Computed values

formula & symmetry & theory & remark & result \\
\hline
MnRu2Sb & Fm-3m & HISS & - & volume of the conventional unit cell 236.8 Å³; number of atoms in the cell 16; volume per atom 14.80 Å³ \\
ZnBe3Te4 & P-43m & r2SCAN & - & unit-cell volume (Z = 1) 193.0 Å³; volume per atom 24.13 Å³ \\
Sr$_2$HfTiO$_6$ & P4/mmm & PET-OMAD-S (machine-learned potential) & doubtful: the cells may differ in a second way, such as a distortion that only some of them made, so their differences needn't come from the stated change & unit cell volume 127.5 Å³; number of atoms in the cell 10 \\
La$_2$Rh$_6$Sb & C2/m & r2SCAN & - & unit cell volume 340.9 Å³; number of formula units Z 2; volume per atom 18.94 Å³ \\
SrLaFe2O6 & R32 & r2SCAN+U & - & volume of the unit cell (hexagonal axes, 30 atoms) 353.7 Å³ \\
Li2BeSiO4 & I-4 & r2SCAN+rVV10 & - & conventional cell volume 139.0 Å³; number of formula units Z 2 \\
CoB (cobalt monoboride) & I4$_1$/amd & PBEsol & - & volume of the unit cell (16 atoms) 121.6 Å³ \\
PdInBi & Cmcm & r2SCAN+rVV10 & - & volume of the unit cell (Z = 4) 278.5 Å³; volume per atom 23.21 Å³ \\
CoNbO$_4$ & C2/m & r2SCAN & - & volume of the unit cell 281.3 Å³; number of atoms in the cell 24 \\
Ba$_2$Zn$_2$Sb$_2$O & P6$_3$/mmc & AM05 & - & cell volume V (Z = 2) 364.4 Å³ \\
K$_2$AgSb & Cmcm & r2SCAN+rVV10 & - & cell volume (Z = 4) 533.1 Å³ \\
Nb$_3$B$_2$ & P4/mbm & SOGGA & - & conventional cell volume (10 atoms) 123.4 Å³ \\
Ca$_2$Ga$_6$O$_{11}$ & Pnnm & PBE0 & - & cell volume V (76 atoms) 936.3 Å³ \\
LaMg$_{11}$Ag & C2/m & r2SCAN & - & unit cell volume (26 atoms) 605.3 Å³ \\
HfTaIn4 & P4/mmm & PBEsol & - & cell volume 130.7 Å³; number of formula units Z 1; volume per atom 21.78 Å³ \\
NaCaAlF6 & P321 & r2SCAN0 & - & unit-cell volume (27 atoms) 342.9 Å³ \\